B2 RuGa [Pm-3m] | LAK | unit-cell volume 28.30 Å³ | number of atoms in the cell 2
W$_{2}$KrTe$_{4}$ [P-3m1] | DFT-r2SCAN | cell volume 208.0 Å³ | number of formula units Z 1 | volume per atom 29.72 Å³
Ni$_{6}$FeMo$_{4}$V$_{2}$ [R-3m] | DFT-PBE | cell volume (hexagonal axes) 493.0 Å³ | number of atoms in the cell 39 | volume per atom 12.64 Å³
TiHf$_{2}$N$_{3}$ [P-3m1] | PET-OMAD-S (machine-learned potential) | conventional cell volume (6 atoms) 64.25 Å³
Rb3OsS4 [I4/mmm] | DFT-r2SCAN | unit cell volume (16 atoms) 476.2 Å³
CoHf$_{4}$P [P321] | DFT-r2SCAN | unit cell volume 323.3 Å³ | number of formula units Z 3
HfInCuS$_{3}$ [Cmcm] | r2SCAN+rVV10 | volume of the conventional unit cell 490.1 Å³ | number of atoms in the cell 24
gallium(III) phosphide | DFT-PBE | cell volume 167.1 Å³ | number of atoms in the cell 8 | volume per atom 20.89 Å³